DFT results

- La<sub>2</sub>Rh<sub>4</sub>ZnSi<sub>3</sub> (P-4m2, tetragonal): r2SCAN elastic constant C<sub>11</sub> 184 GPa, elastic constant C<sub>12</sub> 133 GPa, elastic constant C<sub>13</sub> 122 GPa, elastic constant C<sub>33</sub> 193 GPa, elastic constant C<sub>44</sub> 54.7 GPa, elastic constant C<sub>66</sub> 45.1 GPa
- ordered Si<sub>0.5</sub>Ge<sub>0.5</sub> (F-43m, cubic), migration of the N interstitial, ordered zinc-blende, singly negative: r2SCAN 3D migration barrier 1.21 eV
- Heusler LaAu<sub>2</sub>In: r2SCAN optical dielectric constant (real part, 633 nm) -11, imaginary part of the dielectric constant at a wavelength of 633 nm 8.1
- Ba3CaFe2O9 (P-3m1): r2SCAN+rVV10 largest atomic spin magnetic moment 2.380 Bohr magnetons
- AgSb<sub>2</sub>Se<sub>4</sub> (C2/m, monoclinic): r2SCAN+rVV10 (remark: metallic, and in good metals electrons carry most of the heat) Pugh's ductility index (B/G) 2.72, longitudinal acoustic velocity 3.28 km s⁻¹, transverse speed of sound 1.63 km s⁻¹, average sound velocity 1.83 km s⁻¹, θ<sub>D</sub> 184 K, minimum phonon thermal conductivity 0.42 W/mK
- melt-quenched amorphous Ge<sub>0.14</sub>Sb<sub>0.36</sub>Te<sub>0.5</sub>: r2SCAN+rVV10 (remark: a learned potential made the glass) harmonic lattice specific heat C<sub>V</sub> at 500 K 0.210 J g⁻¹ K⁻¹, harmonic lattice specific heat C<sub>V</sub> at 600 K 0.210 J g⁻¹ K⁻¹
- NaPb<sub>2</sub>IO<sub>6</sub> (P2<sub>1</sub>/c, monoclinic): r2SCAN Froehlich coupling parameter of the electron polaron 5.47, electron polaron stabilization energy 234 meV, hole Fröhlich coupling constant 5.48, polaron binding energy for holes 235 meV, average ħω_LO 40 meV
- ZnS (P3m1): r2SCAN-L calculated bandgap 2.46 eV; vs experimental value: ZnS (β, zincblende, F-43m): band gap 3.84 eV
- ZrSiO<sub>4</sub>, migration of the Cl interstitial, zircon-type, singly negative: RPA+ on r2SCAN's orbitals (remark: In r2SCAN a form with the displaced host atom further from the guest, or the host further rearranged, lies up to 0.5 eV below the lowest compact form; this method missed its lab check) migration energy along the [0 0 1] direction 0.05 eV
- BaPtP (P-6m2, hexagonal): r2SCAN V/N 24.2 Å3/atom
- Ba3SnTeS4 (Cmcm), Al on Sn's site, in the growth that favours it most: r2SCAN+rVV10 with HSE06 band edges (remark: further charges may be stable) ΔE<sub>f</sub>(q = +1) with the Fermi energy at the VBM 0.74 eV, ΔE<sub>f</sub>(q = 0) with the Fermi energy at the VBM 0.44 eV, ΔE<sub>f</sub>(q = -1) with the Fermi energy at the VBM 0.96 eV
- Nb<sub>2</sub>FePdSn<sub>2</sub> (I-42d, tetragonal), mobile holes (h⁺): r2SCAN + SOC (remark: The undoped crystal's own electrons and holes change the coefficient by 10 μV/K or more up to 10¹⁹ per cm³ at 600 K and up to 10²⁰ at 900 K, and the second set's often at heavier doping and lower temperature too. Those values, of which some even have their sign reversed, hang on the gap, and on giving electrons and holes the same relaxation time. HSE06 gives these bands a gap of 0.81 eV) Seebeck coefficient at 600 K and a carrier concentration of 1e+18 cm⁻³ 321 μV/K, Seebeck coefficient at 600 K and a carrier concentration of 1e+19 cm⁻³ 544 μV/K, Seebeck coefficient at 600 K and a carrier concentration of 1e+20 cm⁻³ 356 μV/K, Seebeck coefficient at 600 K and a carrier concentration of 1e+21 cm⁻³ 167 μV/K
- Sr2ZnBiP (P21/m): r2SCAN+rVV10 Sr-projected ⟨ω<sub>ph</sub>⟩ 103 cm^-1, Zn-projected ⟨ω<sub>ph</sub>⟩ 137 cm^-1, Bi-projected ⟨ω<sub>ph</sub>⟩ 70 cm^-1, P-projected ⟨ω<sub>ph</sub>⟩ 244 cm^-1
- Co5Ni5Pt2 (C2/m): r2SCAN density of states at the Fermi energy including spin-orbit interaction 0.67 per eV per atom, binding energy per atom relative to free atoms (SOC included) 4.73 eV/atom
- Ti3Sn2V(PO4)6 (R3): r2SCAN+U shifted to the HSE06 gap n(E ⊥ c) at 589 nm 1.89, refractive index n in the crystallographic c direction at λ = 589 nm 1.67
- Sc2RhPd5 (Pbam): r2SCAN mean Bader atomic volume of scandium 9.8 Å3, mean Bader atomic volume of rhodium 17.6 Å3, mean Bader atomic volume of palladium 17.4 Å3
- Mg<sub>2</sub>Ir<sub>3</sub>PdSn<sub>4</sub> (P-4m2, tetragonal): r2SCAN 450 nm reflectance 54 %, 550 nm reflectance 58 %, 633 nm reflectance 59 %, 650 nm reflectance 59 %
- Sr4Al6O12Se (I-43m): r2SCAN + SOC valence-band spin-orbit splitting Δ<sub>SO</sub> 0.26 eV, spin splitting ΔE<sub>VB</sub> 0.00 meV, CB spin splitting 0.00 meV
- Hf<sub>2</sub>VPd<sub>4</sub>As<sub>4</sub> (Pm, monoclinic): r2SCAN free-carrier plasma frequency 1.62 eV, v<sub>F</sub>,rms 2.50 ×10⁵ m/s, electrical resistivity times electron MFP 51.2 ×10⁻¹⁶ Ω m², lowest plasma frequency ω<sub>p</sub> 1.20 eV, largest principal value of ω<sub>p</sub> 1.84 eV, resistivity scaling figure of merit ρλ for the best axis 39.9 ×10⁻¹⁶ Ω m²
- TlMnCl<sub>3</sub> (Pnma, orthorhombic): r2SCAN+U+rVV10 electron DOS effective mass 1.6 m₀, effective conduction band density of states (300 K) 5.2e+19 cm⁻³, E(next same-spin CB) − E(lowest CB) 0.00 eV, valence-band hole effective mass 5.2 m₀, hole DOS effective mass 4.6 m₀, N<sub>V</sub> (300 K) 2.4e+20 cm⁻³
- Ba<sub>5</sub>Zn<sub>4</sub>Ga (P4/mmm, tetragonal): r2SCAN heat of formation -0.20 eV/atom
- InGa<sub>5</sub>P<sub>6</sub> (P-4m2, tetragonal): HSE06 calculated width of the largest electronic gap close to E<sub>F</sub> 2.206 eV, calculated E<sub>gap</sub> (HOMO-LUMO) 2.206 eV
- Rb<sub>2</sub>CrI<sub>2</sub>Cl<sub>2</sub> (Cmce, orthorhombic): HSE06 calculated bandgap 2.89 eV
- NpMo<sub>2</sub>O<sub>6</sub> (P4<sub>2</sub>/mnm, tetragonal): r2SCAN+U E<sub>hull</sub> 78 meV per atom, calculated density 7.60 g cm⁻³, formation energy with SOC -2.574 eV/atom
- Nb<sub>2</sub>Co<sub>3</sub>Ge (11-22) (P6<sub>3</sub>/mmc, hexagonal): r2SCAN surface energy per unit area 2.48 J/m2
- Ni<sub>5</sub>ZrO<sub>4</sub>(BO<sub>3</sub>)<sub>2</sub> (Pmc2<sub>1</sub>, orthorhombic): r2SCAN+U heat of formation -2.02 eV/atom
- Bi<sub>2</sub>O<sub>2</sub>S (100) (Pnnm, orthorhombic), top layer O, then Bi and S: r2SCAN Δz of surface O (positive away from the slab center) -0.10 angstrom
- MgFe<sub>3</sub>Al<sub>9</sub> (C2/m, monoclinic): r2SCAN mean Bader atomic volume of magnesium 6.3 Å3, mean Bader atomic volume of iron 23.6 Å3, mean Bader atomic volume of aluminum 12.7 Å3
- melt-quenched amorphous Hf<sub>0.63</sub>Y<sub>0.27</sub>Si<sub>0.1</sub>O<sub>1.865</sub>: r2SCAN+rVV10 (remark: a learned potential made the glass; this method failed its lab check; its conductivities tend to be low) Allen–Feldman thermal conductivity κ<sub>AF</sub> at T = 600 K 0.933 W/mK
- ScIn<sub>3</sub>Te<sub>6</sub> (R3, rhombohedral): r2SCAN+rVV10 V/N 31.8 Å3/atom
- TaAlCu4 (F-43m): LDA mean density of states in a window of roughly ±0.2 eV centred on E<sub>F</sub> 0.892 states/eV per atom
- film of tetragonal MgSiAs<sub>2</sub>(101) on tetragonal AgAlSe<sub>2</sub>(101), lattice match 3: r2SCAN+rVV10 with HSE06 band edges (remark: this method missed its lab check) valence band offset (MgSiAs<sub>2</sub> relative to AgAlSe<sub>2</sub>) 0.15 eV, conduction band offset (MgSiAs<sub>2</sub> relative to AgAlSe<sub>2</sub>) -0.41 eV